Formula & Space group & Method & Result \\
\hline
Mg$_{4}$Sc$_{4}$CoNi & Cmmm & HSE & unit-cell volume (Z = 2) 411.5 Å³ \\
Ga4As3Bi & P-43m & HSE & unit-cell volume (8 atoms) 198.6 Å³ \\
PbS & F-43m & LDA & unit-cell volume 273.8 Å³; number of formula units Z 4 \\
C$_{12}$H$_{9}$BrN$_{2}$ & P-1 & r2SCAN+rVV10 & unit-cell volume (Z = 2) 502.6 Å³ \\
BaBi$_{2}$S$_{6}$ & C2/m & GGA-PBEsol & unit-cell volume 526.2 Å³; number of formula units Z 2 \\
NbW$_{3}$ & P4/mmm & LAK & unit-cell volume 67.80 Å³; number of atoms in the cell 4; volume per atom 16.95 Å³ \\
Pt$_{2}$CuAl & Fm-3m & LDA & unit-cell volume 212.4 Å³; number of atoms in the cell 16; volume per atom 13.27 Å³ \\
Sr$_{2}$GaNbO$_{6}$ & P4/mmm & SevenNet-l3i5 (machine-learned potential) & unit-cell volume 129.8 Å³; number of atoms in the cell 10 \\
ScRh$_{2}$Ga$_{4}$ & R-3m & GGA-PBEsol & unit-cell volume (hexagonal axes) 329.6 Å³; number of formula units Z 3 \\
PI4Br & P-43m & rev-vdW-DF2 & unit-cell volume (Z = 1) 265.2 Å³ \\
Y$_{3}$BiC$_{6}$N$_{12}$ & R3 & r²SCAN & unit-cell volume (hexagonal axes, 66 atoms) 1096 Å³ \\
ZrTiN2 & P2/m & r2SCAN+D3(BJ)-ATM & unit-cell volume (4 atoms) 43.39 Å³ \\